* rhombohedral Ca2PbI6 (space group R-3m): r2SCAN+rVV10 unit cell volume (hexagonal axes, Z = 3) 1106 Å³
* orthorhombic Zr5B6 (space group Cmmm): DFT-r2SCAN unit cell volume (22 atoms) 278.3 Å³
* orthorhombic ThVB4 (space group Cmmm): DFT-r2SCAN cell volume V (24 atoms) 264.7 Å³
* trigonal Li2TiN2 (space group P-3m1): DFT-r2SCAN unit cell volume (5 atoms) 43.70 Å³, volume per atom 8.740 Å³
* monoclinic Mg4Te3Se (space group Cm): DFT-PBEsol cell volume V 503.0 Å³, number of formula units Z 2, volume per atom 31.44 Å³
* orthorhombic ZnBe2S3 (space group Imm2): r2SCAN+rVV10 unit cell volume 190.3 Å³, number of formula units Z 2
* tetragonal CsAg2PS4 (space group I-42m): r2SCAN+rVV10 unit cell volume (16 atoms) 381.6 Å³, volume per atom 23.85 Å³
* mullite-type PbAlO(BO3): AM05 unit cell volume 329.0 Å³, number of formula units Z 4
* PbHgSeTe (space group R3m): DFT (LDA) volume of the unit cell (hexagonal axes, Z = 3) 326.1 Å³
* tetragonal NH4CuF3 (space group I4/mcm): DFT-r2SCAN conventional cell volume 269.3 Å³, number of atoms in the cell 36
* tetragonal ordered In0.5Ga0.5N (space group P-4m2): revPBE cell volume V 57.14 Å³, number of atoms in the cell 4, volume per atom 14.29 Å³
* cubic Sr3Pd4Zn4 (space group I-43m): DFT-r2SCAN unit-cell volume (22 atoms) 484.0 Å³